amorphous La₂O₃, magnesium interstitial defect, site-to-site average
functional: HSE06 hybrid DFT
remark: this method failed its lab check; a learned potential made the glass
effective correlation energy U (charge +1): 0.03 eV

CsMnTe₂ (#12)
functional: r²SCAN+rVV10
energy above hull: 51 meV/atom
cohesive energy: 3.17 eV/atom
density: 5.35 g/cm³
formation energy with spin-orbit coupling: -0.855 eV/atom

inverse perovskite InNTi₃
functional: r2SCAN meta-GGA
interband ε2 (0.5 eV): 61
interband ε2 (0.75 eV): 44
interband ε2 (1 eV): 28
interband ε2 (1.25 eV): 22
interband ε2 (1.5 eV): 18
interband ε2 (2 eV): 20

tarbuttite (HO₅PZn₂), hole-type charge carriers
functional: HSE06+SOC
Seebeck coefficient at 900 K (doping 1e+18 per cm³): 817 μV/K
Seebeck coefficient at 900 K (doping 1e+19 per cm³): 618 μV/K
Seebeck coefficient at 900 K (doping 1e+20 per cm³): 420 μV/K
Seebeck coefficient at 900 K (doping 1e+21 per cm³): 221 μV/K

amorphous HfO₂, hydrogen interstitial defect, site-to-site average
functional: HSE06 hybrid DFT
remark: this method failed its lab check; a learned potential made the glass; only 4 of 11 sites gave a value
effective correlation energy U (charge 0): -2.76 eV

YPSe3S (P-1)
functional: r²SCAN and r²SCAN+rVV10
electronic permittivity: 5.86
ionic permittivity: 2.98
refractive index: 2.42
birefringence: 0.323
reflectance below the gap: 0.173
electronic polarisability: 22.9 Å³ per formula unit

BFe₂O₄ (#26)
functional: r²SCAN+U
largest spin moment within a sphere: 3.90 μB
mean spin splitting in the top 1 eV of filled states: 0.001 eV
mean spin splitting in the bottom 1 eV of empty states: 0.00 eV
best other order less best altermagnet: 0.5 meV per magnetic atom

BSe₃Te₄Y₈ (#166)
functional: r²SCAN+rVV10
plasma frequency: 2.40 eV
rms Fermi velocity: 3.98 ×10⁵ m/s
resistivity times mean free path: 37.4 ×10⁻¹⁶ Ω m²
lowest plasma frequency: 1.90 eV
highest plasma frequency: 2.61 eV
resistivity times mean free path along best axis: 32.0 ×10⁻¹⁶ Ω m²

NdTe₂ (#129)
functional: r²SCAN+rVV10
formation energy: -1.49 eV/atom

S₅Tl₃ (#2)
functional: r²SCAN+rVV10
nearest neighbours (S–S): 2.05 Å
nearest neighbours (Tl–S): 3.01 Å

CrMoSe₄ (#187), for T = 600 K
functional: r²SCAN+rVV10
median free path (heat carriers): 46 nm
median speed (heat carriers): 2.7 km/s
median lifetime (heat carriers): 12 ps

BiPd₅Se (#123)
functional: r2SCAN meta-GGA
interband ε2 (3 eV): 13
interband ε2 (5 eV): 5.9